Computed values

## Zn2SnSe4 (space group I-4), Al on Sn's site, in the growth that favours it most
r2SCAN+rVV10 with HSE06 band edges results
remark: further charges may be stable
defect formation energy ΔH_D,q (q = 0, E_F = E_V): 0.80 eV
defect formation energy ΔH_D,q (q = -1, E_F = E_V): 1.12 eV

## Gd2(CN2)3 (space group R-3c, #167), 155Gd Mössbauer resonance
DFT (r2SCAN) results
Gd Mössbauer isomer shift with respect to a source in SmPd3: 0.49 mm/s
quadrupole coupling eQV_zz at the Gd site: -0.30 mm/s
EFG V_zz (Gd): -0.69 ×10²¹ V/m²
η of the EFG at Gd: 0.00

## Sc2MgAu4Ga (space group R-3m)
DFT (r2SCAN) results
atomic volume: 18.0 Å^3/atom

## 4H-Cu (space group P63/mmc)
DFT (r2SCAN) results
energy below which phonons contribute half of the electrical resistivity at 77 K: 17 meV

## Ge41Te22As21Se16 glass
r2SCAN+rVV10 results
remark: a learned potential made the glass; its conductivities tend to be high
Cahill-Pohl minimum thermal conductivity at 300 K: 0.35 W m⁻¹ K⁻¹
glass-limit thermal conductivity from Cahill's formula for T ≫ Θ_D: 0.35 W m⁻¹ K⁻¹
longitudinal sound speed c_L: 2.78 km/s
shear wave speed: 1.53 km/s

## Ti2ZrMo2 (space group R-3m)
DFT (PBEsol) results
formation enthalpy: -0.07 eV atom⁻¹

## C6H3CsN2O6 (space group P-1, #2)
r2SCAN+rVV10 results
bulk modulus K: 21 GPa

## SrAg2O3 (space group Pmmn)
DFT (r2SCAN) results
remark: has imaginary modes; may be too low, without LO-TO splitting
maximum phonon wavenumber: 518 cm-1

## ordered K2PtTe1.5Se0.5 (space group Cm, #8)
MS2 results
remark: doubtful: it includes the strain energy of another functional's geometry
formation enthalpy: -0.85 eV atom⁻¹

## Pt4Sn (space group I4/m)
DFT (r2SCAN) results
calculated E_g: 0.00 eV

## AgI3 (space group R-3m, #166)
r2SCAN0 results
atomic volume: 39.8 Å^3/atom

## Cr4As3 (space group Cm)
DFT (r2SCAN) results
relative change in magnetic moment per unit volumetric strain, (dM/M)/(dV/V): 0.77
modulus of hydrostatic compression: 92.9 GPa